First-principles data

Sr2PdGa7 in P-4m2; DFT-r2SCAN; ε_2 at 3 eV excluding the intraband (Drude) term 15; ε_2 at 5 eV excluding the intraband (Drude) term 6.7
Ag8Ga2Al3 in C2/m, No. 12; DFT-r2SCAN; ε_2 at 3 eV excluding the intraband (Drude) term 11; ε_2 at 5 eV excluding the intraband (Drude) term 3.6
Nb5Rh6Pd in Immm, No. 71; DFT-r2SCAN; ε_2 at 3 eV excluding the intraband (Drude) term 24; ε_2 at 5 eV excluding the intraband (Drude) term 11
Ti4SiC2Sb in P-6m2, No. 187; DFT-r2SCAN; ε_2 at 3 eV excluding the intraband (Drude) term 12; ε_2 at 5 eV excluding the intraband (Drude) term 11
Pd4AlSi in Pnma, No. 62; DFT-r2SCAN; ε_2 at 0.5 eV excluding the intraband (Drude) term 83; ε_2 at 0.75 eV excluding the intraband (Drude) term 32; ε_2 at 1 eV excluding the intraband (Drude) term 18; ε_2 at 1.25 eV excluding the intraband (Drude) term 16; ε_2 at 1.5 eV excluding the intraband (Drude) term 19; ε_2 at 2 eV excluding the intraband (Drude) term 19
CaCuAl3 in Pnma, No. 62; DFT-r2SCAN; ε_2 at 3 eV excluding the intraband (Drude) term 16; ε_2 at 5 eV excluding the intraband (Drude) term 4.7
Sc3NiRu2 in Cmmm, No. 65; DFT-r2SCAN; ε_2 at 0.5 eV excluding the intraband (Drude) term 57; ε_2 at 0.75 eV excluding the intraband (Drude) term 40; ε_2 at 1 eV excluding the intraband (Drude) term 35; ε_2 at 1.25 eV excluding the intraband (Drude) term 17; ε_2 at 1.5 eV excluding the intraband (Drude) term 13; ε_2 at 2 eV excluding the intraband (Drude) term 12
Mg4Rh2Ag3 in P-3m1, No. 164; DFT-r2SCAN; ε_2 at 0.5 eV excluding the intraband (Drude) term 91; ε_2 at 0.75 eV excluding the intraband (Drude) term 49; ε_2 at 1 eV excluding the intraband (Drude) term 34; ε_2 at 1.25 eV excluding the intraband (Drude) term 28; ε_2 at 1.5 eV excluding the intraband (Drude) term 19; ε_2 at 2 eV excluding the intraband (Drude) term 10